First-principles data

* alpha-Ti [P63/mmc]: PBEsol volume of the unit cell 33.27 Å³, number of atoms in the cell 2
* NbMo$_3$Se$_5$Te$_3$ [P3m1]: r²SCAN+D3(BJ) volume of the unit cell (Z = 1) 271.7 Å³, volume per atom 22.64 Å³
* Ba$_3$Sn$_3$N$_4$ [I4mm]: r2SCAN volume of the unit cell (Z = 2) 510.6 Å³
* Zr$_3$Au [Pm-3m]: r2SCAN volume of the unit cell 83.56 Å³, number of atoms in the cell 4
* KRaBi [F-43m]: r²SCAN+rVV10 volume of the unit cell 606.8 Å³, number of formula units Z 4, volume per atom 50.57 Å³
* IrAsTe [P2$_1$3]: PBEsol volume of the unit cell 234.3 Å³, number of formula units Z 4
* Ta$_3$VPt$_4$Al$_4$ [P-43m]: BEEF-vdW volume of the unit cell (Z = 1) 220.0 Å³
* ilmenite-type sodium niobium oxide [R-3]: MACE-MPA-0 (machine-learned potential) volume of the unit cell (hexagonal axes) 405.7 Å³, number of atoms in the cell 30, volume per atom 13.52 Å³
* Mg3NbO5 [P1]: r2SCAN volume of the unit cell (54 atoms) 560.0 Å³
* BiGaS$_2$Te [Imm2]: r2SCAN volume of the unit cell 664.9 Å³, number of atoms in the cell 20, volume per atom 33.25 Å³
* Mo$_5$Ag$_2$ [C2/m]: PET-OMat-S (machine-learned potential) volume of the unit cell (14 atoms) 227.9 Å³, volume per atom 16.28 Å³
* Ni$_6$AuZn$_5$ [P2/m]: r2SCAN volume of the unit cell (Z = 1) 144.1 Å³
* Nb$_5$Mo$_3$ [Cmmm]: PBEsol volume of the unit cell (Z = 2) 264.8 Å³
* Ra$_3$Ti$_3$O$_8$ [P-1]: r²SCAN+U volume of the unit cell (14 atoms) 208.0 Å³, volume per atom 14.86 Å³
* LaNiO$_2$ [R-3m]: MACE-MPA-0 (machine-learned potential) volume of the unit cell (hexagonal axes) 226.7 Å³, number of formula units Z 3
* zirconium ditelluride [P-3m1]: PBE+D3(BJ) volume of the unit cell 84.29 Å³, number of formula units Z 1
* SrCaPd2O6 [Amm2]: PBEsol volume of the unit cell (20 atoms) 231.3 Å³
* Ag$_3$AsSe$_4$ [Pmn2$_1$]: r²SCAN+rVV10 volume of the unit cell 393.4 Å³, number of formula units Z 2
* Zn2Sn2Sb3P [P1]: MACE-MPA-0+D3(BJ) (machine-learned potential) volume of the unit cell (8 atoms) 228.2 Å³, volume per atom 28.53 Å³
* TaMo$_3$Se$_8$ [Cm]: rVV10 volume of the unit cell 517.2 Å³, number of formula units Z 2
* tungsten diphosphide [C2/m]: PET-OMAD-S (machine-learned potential) volume of the unit cell (Z = 4) 173.7 Å³, volume per atom 14.48 Å³
* U$_2$O$_2$Cl$_5$ [C2/m]: r2SCAN volume of the unit cell (Z = 4) 976.3 Å³
* M-type LuTaO4 [C2/c]: r2SCAN volume of the unit cell (24 atoms) 286.0 Å³
* LiMgInTe3 [P1]: HSEsol volume of the unit cell 1172 Å³, number of formula units Z 6